Compound; Space group; Functional; Volume of the unit cell [Å³]; Number of formula units Z
Mn3SbF12; Im-3m; PBE+U; 539.8; 2